First-principles data

According to r2SCAN meta-GGA, In3CuPt4Ba2 (#115) has a principal component of the electric field gradient at the barium site of -0.85 ×10²¹ V/m², a Ba-site field-gradient asymmetry parameter of 0.48, a Ba quadrupolar coupling magnitude of 4.84 MHz, a highest Ba NQR frequency of 2.51 MHz, a principal component of the electric field gradient at the copper site of 0.60 ×10²¹ V/m² and a Cu-site field-gradient asymmetry parameter of 0.00. At the PET-OMat-S (machine-learned potential) level, ScHf3P2 (#115) shows a lowest optical phonon frequency at Γ (imaginary shown as negative) of 91.45 1/cm. According to vdW-DF-cx, CuPd3La2Si4 (#115) (remark: doubtful) has a DOS near EF (about ±0.2 eV) of 0.480 states/eV per atom. At the HSE06 + spin-orbit coupling level, electrons in Y2MgPtO6 (P21/c) shows a S at carrier concentration 1e+18 cm⁻³ and T = 300 K of -665 uV/K, a S at carrier concentration 1e+19 cm⁻³ and T = 300 K of -467 uV/K, a S at carrier concentration 1e+20 cm⁻³ and T = 300 K of -275 uV/K and a S at carrier concentration 1e+21 cm⁻³ and T = 300 K of -112 uV/K. At the r2SCAN meta-GGA level, ThCu2Na2S4 (#12) shows an electron effective mass m* of 0.89 mₑ. At the r2SCAN meta-GGA level, Mg4La5Ca (#123) shows a mean atomic volume of 33 Å³/atom. According to PBEsol+DMFT at 600 K with a fixed double counting, Cu4Pd3Mn (#166) (double counting: fixed, bands: pbesol, kelvin: 600) has a smaller of the magnetic-ion shares of the valence and conduction band edge states in DMFT, taken as 0 when no gap exists or a wide band sets it of 0.00 % and a mean long-time local moment on manganese in dynamical mean-field theory of 4.00 Bohr magnetons. At the r2SCAN meta-GGA level, ordered W0.8125Mo0.1875 (#38) shows a CIELAB lightness of 80, an a* of -2, a b* coordinate in CIELAB colour space of 3 and a C* value in CIELAB color space of 4. At the r2SCAN meta-GGA level, PtBaTeO6 (#149) (absolute temperature 600 K) shows a cubic-to-harmonic force ratio in percent at classical thermal displacements of 19, a 4ph percentage of the scattering rate of heat-carrying modes of 11 and a 100 × κC/(κP + κC) of 6. According to r²SCAN+U+rVV10, Co2CaCsCl8 (#2) has a me* at 2° from [1−11] of 11 mₑ and a me* at 23° from [11−1] of 42 mₑ. At the r2SCAN meta-GGA level, Li2Rb2GeO4 (#2) shows an electron effective mass me* at 18° from c of 0.42 mₑ, an electron eff. mass (24° off the (100) normal) of 0.44 mₑ and a me* at 21° from [1−10] of 0.47 mₑ. At the HSE06 hybrid DFT level, substitutional Ni on the Al site in AlAgSeS (#9) shows an ε(0/−1) − Ev of 0.59 eV and an Ec − ε(0/−1) of 2.09 eV.